When the (0001) surface of RbEuS2 (R-3m) is calculated with DFT (r2SCAN), the surface energy is 0.5 J/m2.

When the Sr2CaReO6 (10-1) surface (P2_1/c, #14) (O-terminated, with O beneath) is calculated with DFT (r2SCAN), the surface energy is 1.2 J/m2.

When the Ta5Pd (110) surface (P4/mmm, #123) (d_slab = 7.0 Å) is calculated with DFT (r2SCAN), the surface energy is 2.6 J/m2.

When the (150) surface of AlSi4C4N (Cmc21) is calculated with DFT (r2SCAN), the surface energy is 2.5 J/m2.

When the C8H10K2N2Zn (11-1) surface (C2/c, #15) (H-terminated, with a half layer of H, H and C beneath) is calculated with r2SCAN+rVV10, the surface energy is 0.2 J/m2.

When the (221) surface of SnTe (Pm-3m) is calculated with r2SCAN+rVV10 (remark: perhaps lowered by a distortion), the surface energy is 0.2 J/m2.

We ran DFT (r2SCAN) on the Sc3Os3Ge2Si (11-21) surface (P-62m, #189) and found that its surface energy is 2.1 J/m2.

We ran DFT (r2SCAN) on the ZnTi4N3 (10-11) surface (P6_3/mmc, #194) and found that its surface energy is 2.0 J/m2.